BSE on r2SCAN run on 2H-YCuO2 finished: X-ray linear dichroism (XLD) at the oxygen K edge = 2.48 Mb, BSE core-exciton binding energy of the first O K-edge peak = 1.0 eV